{"compound": "rhombohedral Sc2BiSe", "space_group": "R3m", "method": "r²SCAN", "spectral width of the hyperbolic regime [eV]": 0.13, "mean imaginary part of the interband dielectric function from 800 to 2500 nm": 16}